Computed values

Formula	Space group	Method	net magnetization [T]	Spin polarization ratio at the Fermi level [%]
tetragonal Co$_{6}$AlSi	P4/mmm	r²SCAN	1.20	-24
monoclinic VNi$_{5}$	C2/m	r²SCAN	0.10	-23
cubic ZnTi$_{2}$Se$_{4}$	Fd-3m	r²SCAN	0.15	98
hexagonal CePdCd	P-62m	r²SCAN	0.20	18